Simulation summary

Ge5Si3 in Cm (+1% biaxial strain in the (010) plane) was studied in GFN1-xTB (tight binding), where its energy relative to the unstrained structure equals 2.065 meV/atom and its average in-plane normal stress (+ tensile, − compressive) equals 1.397 GPa. Within LDA, hexagonal WSi2 in P6222 (+1% uniaxial strain along [0001]) is found to have an energy relative to the unstrained structure of 1.372 meV/atom and a uniaxial tensile stress (negative in compression) of 3.549 GPa. Na2GeBr2Cl2 in Cmmm (+2% uniaxial strain along [010]) was studied in PET-OMat-S (machine-learned potential), where its energy relative to the unstrained structure equals 0.905 meV/atom and its uniaxial tensile stress (negative in compression) equals 0.509 GPa. In4P2BiSb in Pmm2 (-1.5% uniaxial strain along [100]) was studied in MACE-MPA-0+D3(BJ) (machine-learned potential), where its energy relative to the unstrained structure equals 0.828 meV/atom and its uniaxial tensile stress (negative in compression) equals -0.566 GPa. Within PET-MAD-S 1.6 (machine-learned potential), GaAl4AsSb4 in R3m (+1.5% biaxial strain in the (0001) plane) is found to have an energy relative to the unstrained structure of 4.293 meV/atom and an average in-plane normal stress (+ tensile, − compressive) of 1.598 GPa. ordered NiGe0.5Si0.5 in Pmc2_1 (+1.6% uniaxial strain along [100]) was studied in PBEsol, where its energy relative to the unstrained structure equals 0.922 meV/atom and its uniaxial tensile stress (negative in compression) equals 1.412 GPa. B2AsBi in R3m (+2% uniaxial strain along [11-20], other dimensions held) was studied in r2SCAN, where its energy relative to the unstrained structure equals 4.568 meV/atom and its uniaxial tensile stress (negative in compression) equals 4.172 GPa. Within LDA, Hg2SnSiAs4 in I-4 (+2% biaxial strain in the (001) plane, other dimensions held) is found to have an energy relative to the unstrained structure of 8.541 meV/atom and an average in-plane normal stress (+ tensile, − compressive) of 2.609 GPa.